compound & symmetry & functional & log-log slope of magnetic moment versus volume & bulk modulus −V(∂P/∂V) [GPa] \\
\hline
Ti$_5$InGa$_3$ & P6$_3$/mcm & DFT-r2SCAN & 4.86 & 118 \\
AgMn3(BO3)4 & R32 & r2SCAN+U & 0.67 & 151 \\
Mn$_3$Sb(PO$_4$)$_6$ & R3 & r2SCAN+U & 0.16 & 76.0 \\
V$_5$MoCr$_4$ & P4/mmm & DFT-r2SCAN & 4.43 & 145 \\